[DFT (r2SCAN)] orthorhombic Ag₂V₃SbS₆ (Amm2, orthorhombic): average Bader charge of Ag = 0.26 e, average Bader charge of V = 1.44 e, average Bader charge of Sb = 0.31 e, average Bader charge of S = -0.86 e
[r2SCAN+rVV10] triclinic C₂₂H₃₀FeO₄ (P1̄, triclinic): electron mass 6° off the [11̄0] direction = 12 m₀, electron mass 17° off the [111] direction = 21 m₀, electron mass 26° off the [111̄] direction = 35 m₀
[r2SCAN+rVV10 with HSE06 band edges] hexagonal Ba₃Sr₃Sb₂N₂ (P6₃/mmc, hexagonal), lanthanum dopant on a strontium site, in the growth that favours it most (remark: further charges may be stable): formation energy in the +1 charge state with the Fermi level at the valence band maximum = -0.66 eV, formation energy in the 0 charge state with the Fermi level at the valence band maximum = 0.68 eV
[Boltzmann equation in PET-MAD, on a structure that the potential relaxed and DFT didn't] rhombohedral MgW₆O₁₂ (R3̄, rhombohedral), temperature: 300: isotropic average of the lattice thermal conductivity κ_l at 300 K from MLP-based BTE calculations = 15.51 W/(m K), highest principal lattice thermal conductivity at 300 K from the Peierls–Boltzmann equation with a machine-learned force field = 15.79 W/(m K), smallest eigenvalue of κ_lat (ML potential, phonon BTE, T = 300 K) = 14.94 W/(m K), ratio of κ_L along the most conductive direction to that along the least conductive at 300 K (Boltzmann transport, ML interatomic potential) = 1.06, orientation-averaged phonon thermal conductivity at 300 K excluding phonon-isotope scattering (BTE with MLIP force constants) = 15.61 W/(m K), average fractional linewidth Γ/ω at T = 300 K from the phonon BTE with an ML potential = 1.17 %
[DFT (r2SCAN)] rhombohedral Na₇O₃(OH) (R3m, rhombohedral): ΔH_f = -1.33 eV per atom
[hybrid DFT (HSE06)] cubic cesium hexafluoroplatinate(IV) (Fm3̄m, cubic): computed minimum direct band gap = 5.04 eV, computed E_gap with SO coupling = 4.73 eV, computed direct band gap with SOC = 4.75 eV
[DFT (r2SCAN)] Fe3Co2NiSi2 (R3m): ΔH_f = -0.35 eV per atom
[DFT (r2SCAN)] NdPt4Ge12 (Im-3): bare plasma frequency ω_pl = 3.64 eV, v_F,rms = 4.14 ×10⁵ m/s, product of resistivity and mean free path = 17.5 ×10⁻¹⁶ Ω m²
[r2SCAN+U] trigonal Rb₃Li₂VF₈ (P3̄m1, trigonal): electron effective mass in the ab plane = 22 m₀
[PET-OMat-S+D3(BJ) (machine-learned potential)] LiBaP (P-6m2): volume per atom = 24.5 Å³ per atom
[r2SCAN+rVV10 with HSE06 band edges] tetragonal MnF₂(100) on top of cubic C(100): valence band offset E_v(film) − E_v(substrate) = 0.0452 eV, conduction band offset E_c(film) − E_c(substrate) = -0.442 eV
[PET-OMAD-S (machine-learned potential)] monoclinic Sn₆Te₂Se₃ (C2, monoclinic) (remark: doubtful: the cell and its end members may not have kept one structure): formation energy referenced to the C2/m phases of Sn₆Se₅ and Sn₆Te₅ = -1.368 meV per atom
[r2SCAN shifted to the HSE06 gap] hexagonal Dy₃CoGaSe₇ (P6₃, hexagonal) (remark: 4f levels left out): computed absorption edge offset above E_g = 0.00 eV, energy at which direct absorption first reaches 10 per micrometre = 3.26 eV, linear absorption coefficient (direct transitions, 589 nm) = 0.00 per μm, limiting efficiency of a 0.5-micrometre-thick solar cell based on the direct absorption spectrum = 16.0 %
[DFT (r2SCAN)] Ta4IrC2 (Cmcm): EFG tensor eigenvalue V_zz for C = -0.30 ×10²¹ V/m²
[DFT (r2SCAN)] langasite-type BNGS: max. principal κ_L (300 K, BTE, r2SCAN) = 3.54 W/(m K)
[DFT (r2SCAN)] orthorhombic KNOF₂ (Pnma, orthorhombic): bulk elastic modulus = 19 GPa